Calculated properties

Nb2O2IBr3 (P1) by r²SCAN+D4 → cell volume V 197.8 Å³, number of formula units Z 1, volume per atom 24.73 Å³
cubic perovskite CsCaCl3 (Pm-3m) by PBE+D3 → volume of the conventional unit cell 156.9 Å³, number of atoms in the cell 5
cubic boron arsenide by PBE → unit cell volume (Z = 4) 111.0 Å³
C12H10AgN3O5 (C2) by r²SCAN+rVV10 → unit cell volume (62 atoms) 613.2 Å³
Li3InO2 (Cmme) by SevenNet-0 (machine-learned potential) (remark: doubtful: it relaxed to a cell whose proportions differ from the given one's by over 8%) → cell volume V 346.5 Å³, number of atoms in the cell 24
Fe2Ge3 (P-4c2) by BEEF-vdW → cell volume (20 atoms) 282.0 Å³
Au8PdMg3 (P-4m2) by EAM (force field) → unit cell volume 219.6 Å³, number of atoms in the cell 12
Ni6CoFeB4 (Amm2) by PET-OMat-S (machine-learned potential) → volume of the unit cell (Z = 2) 209.9 Å³, volume per atom 8.746 Å³
scandium tellurate (R-3) by MACE-MPA-0 (machine-learned potential) → unit cell volume (hexagonal axes) 408.8 Å³, number of formula units Z 3, volume per atom 15.14 Å³
AuAg3La2Si4 (C222) by r2SCAN → volume of the conventional unit cell (20 atoms) 393.8 Å³
Ga5IrU (P4/mmm) by MACE-MPA-0 (machine-learned potential) → volume of the unit cell 129.2 Å³, number of formula units Z 1, volume per atom 18.45 Å³
TaHfMoC3 (Imm2) by HSE06 → unit cell volume 133.4 Å³, number of atoms in the cell 12
Li4Cu2S3 (Cmcm) by r²SCAN+rVV10 → cell volume (Z = 4) 576.7 Å³
GaScAl2N4 (I-4m2) by TPSS → unit cell volume 153.6 Å³, number of atoms in the cell 16
NiAuBaF6 (C2) by HSE06 → unit-cell volume (18 atoms) 310.0 Å³
Co4SrP3 (P4/mmm) by PET-OMat-S (machine-learned potential) → cell volume V (Z = 1) 116.0 Å³
SnMgLi2Se4 (P2/m) by r²SCAN+rVV10 → volume of the conventional unit cell 165.3 Å³, number of formula units Z 1, volume per atom 20.66 Å³
IrAsTe (Pmn21) by LDA → cell volume V (Z = 2) 121.8 Å³
Pb3Zr5 (P63/mcm) by PBEsol → unit-cell volume (16 atoms) 367.0 Å³
Ga8AuSb (C222) by PET-OMat-S (machine-learned potential) → cell volume (Z = 2) 415.5 Å³, volume per atom 20.78 Å³
RuCeGeSi (Cmcm) by r2SCAN → cell volume (Z = 4) 306.2 Å³
TiHfMg2O6 (R3) by r2SCAN → unit-cell volume (hexagonal axes) 323.7 Å³, number of formula units Z 3
Tl2GeTe4 (I222) by r²SCAN+rVV10 → cell volume 490.7 Å³, number of atoms in the cell 14
MgSc2O (R-3m) by optB86b-vdW → unit cell volume (hexagonal axes, 12 atoms) 204.8 Å³
Al2LuYO6 (P21/c) by PBEsol → unit cell volume (20 atoms) 238.0 Å³
Ag2Ba2S3 (C2/m) by r²SCAN+rVV10 → conventional cell volume (14 atoms) 351.0 Å³, volume per atom 25.07 Å³
TlPdBr3 (C2/c) by r²SCAN+rVV10 → volume of the conventional unit cell (Z = 4) 599.2 Å³, volume per atom 29.96 Å³
Ga3SbAs4 (P3m1) by PBEsol → volume of the conventional unit cell 200.8 Å³, number of formula units Z 1
In2Al2BN5 (R3m) by PBE → unit-cell volume (hexagonal axes) 353.7 Å³, number of atoms in the cell 30
CoMg14SrO16 (Pmmm) by r²SCAN+U → volume of the conventional unit cell (32 atoms) 318.1 Å³
Zr2LuLaO7 (Imma) by MACE-MPA-0 (machine-learned potential) → volume of the unit cell (Z = 4) 609.6 Å³
GaIn4P2Sb3 (R3m) by r2SCAN → unit-cell volume (hexagonal axes) 900.5 Å³, number of formula units Z 3